* sulvanite-type Cu3VSe4: r2SCAN+rVV10 volume of the conventional unit cell (8 atoms) 169.3 Å³
* LaCuO3 in #167: MACE-MPA-0 (machine-learned potential) volume of the conventional unit cell (hexagonal axes, 30 atoms) 355.1 Å³, volume per atom 11.84 Å³
* SiS2 in #14: r2SCAN+D3(BJ) volume of the conventional unit cell 273.8 Å³, number of atoms in the cell 12
* TiRu3O8 in Immm: SevenNet-0 (machine-learned potential) volume of the conventional unit cell (Z = 2) 260.2 Å³, volume per atom 10.84 Å³
* Li3Mn2USe6 in #12: r2SCAN volume of the conventional unit cell 501.8 Å³, number of formula units Z 2
* Cs3AcNp2O9 in #164: r2SCAN volume of the conventional unit cell (15 atoms) 269.2 Å³
* SrCa3Cu in Pm-3m: r2SCAN volume of the conventional unit cell (5 atoms) 193.2 Å³
* Pt2Se3Te in #156: HSE06+D3(BJ) volume of the conventional unit cell 119.6 Å³, number of formula units Z 1
* In2GaPSb2 in #156: PBEsol+D3(BJ) volume of the conventional unit cell (12 atoms) 340.0 Å³
* Tl2LiMnH6 in P-3m1: r2SCAN volume of the conventional unit cell (10 atoms) 128.9 Å³
* Ti3Mo2Al in #123: HSE06 volume of the conventional unit cell (Z = 1) 95.68 Å³
* Sc3TiAu4 in P4/mmm: r2SCAN volume of the conventional unit cell 150.7 Å³, number of formula units Z 1, volume per atom 18.84 Å³